First-principles data

We ran r²SCAN on La2ZrIr3Ge4 (P-4m2, no. 115) and found that its interband contribution to ε_2 at 3 eV is 12 and its interband contribution to ε_2 at 5 eV is 9.4. We ran r²SCAN on Ag8Zn2Sn (P2/m, no. 10) and found that its interband contribution to ε_2 at 0.5 eV is 97, its interband contribution to ε_2 at 0.75 eV is 51, its interband contribution to ε_2 at 1 eV is 34, its interband contribution to ε_2 at 1.25 eV is 25, its interband contribution to ε_2 at 1.5 eV is 20 and its interband contribution to ε_2 at 2 eV is 14. We ran r²SCAN on TiPdCuGa (F-43m) and found that its interband contribution to ε_2 at 0.5 eV is 3.5, its interband contribution to ε_2 at 0.75 eV is 32, its interband contribution to ε_2 at 1 eV is 39, its interband contribution to ε_2 at 1.25 eV is 36, its interband contribution to ε_2 at 1.5 eV is 24 and its interband contribution to ε_2 at 2 eV is 13. We ran r²SCAN on Mg2PtGe (P63/mmc, no. 194) and found that its interband contribution to ε_2 at 3 eV is 11 and its interband contribution to ε_2 at 5 eV is 7.9. We ran r²SCAN on NbV2B (Cmcm, no. 63) and found that its interband contribution to ε_2 at 3 eV is 22 and its interband contribution to ε_2 at 5 eV is 13. When CaZn6Ga6 (Immm, no. 71) is calculated with r²SCAN, the interband contribution to ε_2 at 3 eV is 13 and the interband contribution to ε_2 at 5 eV is 2.6. When LaMg6In6 (Immm, no. 71) is calculated with r²SCAN, the interband contribution to ε_2 at 3 eV is 12 and the interband contribution to ε_2 at 5 eV is 2.1. We ran r²SCAN on Ca3Au7Si4 (Imm2, no. 44) and found that its interband contribution to ε_2 at 0.5 eV is 44, its interband contribution to ε_2 at 0.75 eV is 34, its interband contribution to ε_2 at 1 eV is 34, its interband contribution to ε_2 at 1.25 eV is 22, its interband contribution to ε_2 at 1.5 eV is 19 and its interband contribution to ε_2 at 2 eV is 20. We ran r²SCAN on La2AgIn (Pmm2, no. 25) and found that its interband contribution to ε_2 at 0.5 eV is 65, its interband contribution to ε_2 at 0.75 eV is 46, its interband contribution to ε_2 at 1 eV is 35, its interband contribution to ε_2 at 1.25 eV is 34, its interband contribution to ε_2 at 1.5 eV is 29 and its interband contribution to ε_2 at 2 eV is 18. We ran r²SCAN on La2NiGa6 (Fm-3m) and found that its interband contribution to ε_2 at 3 eV is 14 and its interband contribution to ε_2 at 5 eV is 9.5. When K2NiBr6 (Fm-3m, no. 225) is calculated with r²SCAN+U+rVV10, the interband contribution to ε_2 at 3 eV is 2.3 and the interband contribution to ε_2 at 5 eV is 0.66. We ran r²SCAN on L12 Ti3Hg and found that its interband contribution to ε_2 at 0.5 eV is 46, its interband contribution to ε_2 at 0.75 eV is 37, its interband contribution to ε_2 at 1 eV is 28, its interband contribution to ε_2 at 1.25 eV is 26, its interband contribution to ε_2 at 1.5 eV is 31 and its interband contribution to ε_2 at 2 eV is 20. When Y2Sb2O (C2/m, no. 12) is calculated with r²SCAN+rVV10, the interband contribution to ε_2 at 3 eV is 11 and the interband contribution to ε_2 at 5 eV is 8.3. When LaPd6Sn4 (P-6m2, no. 187) is calculated with r²SCAN, the interband contribution to ε_2 at 0.5 eV is 97, the interband contribution to ε_2 at 0.75 eV is 53, the interband contribution to ε_2 at 1 eV is 34, the interband contribution to ε_2 at 1.25 eV is 25, the interband contribution to ε_2 at 1.5 eV is 17 and the interband contribution to ε_2 at 2 eV is 17. We ran r²SCAN on Tc2N (P63/mmc) and found that its interband contribution to ε_2 at 0.5 eV is 34, its interband contribution to ε_2 at 0.75 eV is 32, its interband contribution to ε_2 at 1 eV is 37, its interband contribution to ε_2 at 1.25 eV is 32, its interband contribution to ε_2 at 1.5 eV is 26 and its interband contribution to ε_2 at 2 eV is 26. We ran r²SCAN on LaOsSi3 (I4mm) and found that its interband contribution to ε_2 at 3 eV is 14 and its interband contribution to ε_2 at 5 eV is 11.